Calculated properties

Calculations on Rb$_4$AmO$_4$ (space group C2/m, No. 12) with r²SCAN yield an ω$_p$ of 0.20 eV, a v$_F$,rms of 1.31 ×10⁵ m/s, a min. plasma freq. of 0.10 eV, a plasma frequency along the direction where it is highest of 0.32 eV, a resistivity–mean free path product along the best axis of 764 ×10⁻¹⁶ Ω m² and a transport spin polarization of 81 %. Calculations on N substituting for O (next to 1 Ga and 1 Si) in Ca3Ga3Si2TaO14 (space group P321) (1 in 28) with r2SCAN+D3(BJ) yield a substitution energy E$_{sub}$ of 5.19 eV.